| Formula | Symmetry | System | experiment | Theory | Result |
|---|---|---|---|---|---|
| AlO(OH)·H2O | Pc, monoclinic | - | Al(OH)3 (P21/c): cohesive energy = 716.42 kcal/mol (enthalpy of atomisation at 298.15 K); Al(OH)3 (gibbsite, γ, P21/c): density = 2420 kg/m³ (293 K) | r2SCAN+rVV10 | density 2.59 g/cm3; energy above the convex hull of competing phases 61 meV per atom; E_coh 4.62 eV atom⁻¹ |
| BeZnS2 | P3m1 | +3% uniaxial strain along [0001], other dimensions held | - | HSE06@PBE | computed bandgap energy 4.10 eV |
| HfTi2Nb5P | Cmcm | no spin | - | DFT-r2SCAN | density 8.14 g/cm3; E_coh 6.08 eV atom⁻¹; electronic DOS g(EF) 1.152 per eV per atom |
| rubidium lithium manganese oxide RbLiMnO3 | P-1, triclinic | - | - | r2SCAN+U | density 3.97 g/cm3 |
| HfTaC2 | P4/mmm | - | - | DFT-PBEsol | lowest optical phonon frequency at Γ (imaginary shown as negative) 163.5 cm-1; ab-plane electron-phonon resistivity at room temperature 16.57 uOhm cm; phonon contribution to the c-axis resistivity at room temperature 12.48 uOhm cm; e-ph coupling constant 0.553; electronic mean free path at room temperature 6.988 nm |
| intermetallic Pt2Al | Pnma, orthorhombic | - | - | DFT-PBE | incompressibility 205 GPa |
| intermetallic LuAu2 | I4/mmm, tetragonal | - | - | DFT-PBEsol | incompressibility 127 GPa |
| Fe3O12SbV2 | Cc, monoclinic | - | - | r2SCAN+U | formation energy from the elements -1.90 eV atom⁻¹ |
| CdSeTeZn | Pmm2, orthorhombic | +2% uniaxial strain along [010], other dimensions held | - | PBE+D3(BJ) | hole effective mass (harmonic mean over directions) 0.167 m0 |
| thallium tungsten chloride TlW2Cl7 | P4_2/mmc, tetragonal | - | - | r2SCAN+U+rVV10 | V/N 24.2 Å3/atom |
| strontium titanium tin oxide SrTi2SnO6 | R3m, rhombohedral | - | - | DFT-HSE06 | computed minimum direct energy gap 2.75 eV |
| CuZrF6 | P-1 | - | - | DFT-r2SCAN | density 3.90 g/cm3; energy above the convex hull of competing phases 44 meV per atom; E_coh 5.03 eV atom⁻¹ |
| manganese vanadium oxide MnVO3 | P-1, triclinic | start: r²SCAN | - | spin-polarised G₀W₀@r2SCAN (with PBEsol+U's spin-orbit coupling added) | CBM spin splitting (G0W0+SOC, r²SCAN starting point) 0.00 eV; onset of unoccupied d states measured from the conduction band bottom (G0W0+SOC, r2SCAN starting point) 0.00 eV |
| cassiterite (O2Sn) | - | -2.4% biaxial strain in the (001) plane | unstrained O2Sn (P42/mnm): band gap = 3.6 eV (bulk) | DFT (LDA) | computed minimum direct energy gap 1.343 eV |
| antifluorite Rb2S | Fm-3m, cubic | at 4 GPa | - | DFT-PBEsol | lowest optical phonon frequency at Γ (imaginary shown as negative) 101.9 cm-1; one-third of the trace of the high-frequency dielectric tensor 3.413; n∞ (orientational average) 1.847; linear birefringence (e-ray index minus o-ray index) 0.000 |
| B4Nd3O12Y | Pm, monoclinic | - | - | a learned potential, quasi-harmonic to first order, on a structure that the potential relaxed and DFT didn't | direction-averaged linear CTE at room temperature (MLIP) 12.9 ppm/°C; mean αL (ML potential, 300–1000 K) 14.2 ppm/°C; thermodynamic Grüneisen parameter at room temperature computed with a machine-learned interatomic potential 1.96; MLIP-predicted isochoric thermal pressure coefficient at room temperature 4.73 MPa/K |
| magnesium manganese iron fluoride MgMnFeF6 | P-42_1m, tetragonal | - | - | r2SCAN+U | largest atomic magnetic moment 4.21 μ_B; magnetic polarization J 0.00 T; ferromagnetic stabilization energy relative to the lowest competing magnetic order -14 meV per magnetic atom |
| intermetallic MgAl7 | P-6m2, hexagonal | - | - | EAM (force field) | polycrystalline transverse sound velocity 2.551 km/s; Debye temperature derived from elastic moduli 331.8 K |
| 1T-HfSe2 | P-3m1, trigonal | isolated sheet, 4 layers | - | r2SCAN+rVV10 | energy of cleavage 0.32 J/m^2 |
| Ru2Pd2Pt | P-3m1 | - | - | DFT-r2SCAN | formation energy from the elements 0.02 eV atom⁻¹ |
| TiMoB4 | Pmmm | - | - | DFT-r2SCAN | density 6.03 g/cm3; energy above the convex hull of competing phases 58 meV per atom; E_coh 6.55 eV atom⁻¹; electronic DOS g(EF) 0.33 per eV per atom |
| I2Pb3S2 | R-3m, rhombohedral | - | - | r2SCAN+rVV10 | low-frequency dielectric constant 62.6 |
| palladium bromide PdBr2 | C2/c, monoclinic | +3.6% shear strain between [001] and [010] | - | PBE+D3(BJ) | lowest optical phonon frequency at Γ (imaginary shown as negative) 30.19 cm-1 |
| Th3GeC | Cmcm | - | - | DFT-r2SCAN | V/N 24.5 Å3/atom |